Calculated properties

According to rev-vdW-DF2, monoclinic Ge1 K4 P4 S12 in C2/c has a cell volume V (Z = 4) of 2131 Å³.

According to SevenNet-l3i5+D3(BJ) (machine-learned potential), monoclinic C5H3BrOS in P2_1/c has a cell volume V of 606.9 Å³ and a number of formula units Z of 4.

At the r2SCAN level, Rb2AlH5 in P4/mmm shows a cell volume V (Z = 1) of 138.8 Å³ and a volume per atom of 17.35 Å³.

At the HSE06 level, orthorhombic Au1 Ca1 P1 in Amm2 shows a cell volume V of 126.7 Å³ and a number of formula units Z of 2.

According to PBE, hexagonal Lu8 Te1 in P-62m has a cell volume V (Z = 1) of 258.5 Å³.

At the GFN1-xTB (tight binding) level, copper shows a cell volume V (4 atoms) of 55.96 Å³.

According to r²SCAN+rVV10, KAgMnCl6 in P312 has a cell volume V of 241.0 Å³ and a number of formula units Z of 1.

At the PBE level, CaMgF4 in Pmn21 shows a cell volume V (Z = 2) of 139.7 Å³.

According to PBE, tetragonal Hf1 O4 V1 in P-4m2 has a cell volume V of 62.47 Å³, a number of formula units Z of 1 and a volume per atom of 10.41 Å³.

At the PBEsol+D3 level, SbPO4 in Cmcm shows a cell volume V of 307.7 Å³ and a number of atoms in the cell of 24.

According to r2SCAN, cubic As3 Ga4 P1 in P-43m has a cell volume V of 177.0 Å³ and a number of formula units Z of 1.

According to HISS, Mo3C2 in Cmcm has a cell volume V (Z = 4) of 219.0 Å³.